{"formula": "Zn11La", "sg": "I4_1/amd", "xc": "r2SCAN meta-GGA", "nearest neighbours (Zn–Zn) [Å]": 2.57, "nearest neighbours (La–Zn) [Å]": 3.27}
{"formula": "Zn2Y2GeSi", "sg": "Pmmn", "xc": "r2SCAN meta-GGA", "nearest neighbours (Zn–Si) [Å]": 2.34, "nearest neighbours (Zn–Ge) [Å]": 2.39, "nearest neighbours (Y–Zn) [Å]": 3.09}
{"formula": "Zr3Ir2CuZnGa2", "sg": "Amm2", "xc": "r2SCAN meta-GGA", "nearest neighbours (Cu–Ga) [Å]": 2.51, "nearest neighbours (Cu–Zn) [Å]": 2.53, "nearest neighbours (Ir–Ga) [Å]": 2.71, "nearest neighbours (Zr–Ir) [Å]": 2.76}
{"formula": "PtRh2Ge", "sg": "Cmcm", "xc": "r2SCAN meta-GGA", "nearest neighbours (Rh–Ge) [Å]": 2.47, "nearest neighbours (Pt–Ge) [Å]": 2.63}
{"formula": "LaCrAsO", "sg": "P4/nmm", "xc": "r2SCAN meta-GGA", "nearest neighbours (La–O) [Å]": 2.38, "nearest neighbours (Cr–As) [Å]": 2.53}
{"formula": "rock-salt SrTe", "sg": "Fm-3m", "xc": "r²SCAN+rVV10", "nearest neighbours (Sr–Te) [Å]": 3.33}
{"formula": "SnCs3Cl6", "sg": "P2_1/c", "xc": "r²SCAN+rVV10", "nearest neighbours (Sn–Cl) [Å]": 2.61, "nearest neighbours (Cs–Cl) [Å]": 3.30}
{"formula": "Nb4Hf2C3P3", "sg": "C2/c", "xc": "r2SCAN meta-GGA", "nearest neighbours (Nb–C) [Å]": 2.24, "nearest neighbours (Hf–C) [Å]": 2.28, "nearest neighbours (Nb–P) [Å]": 2.59}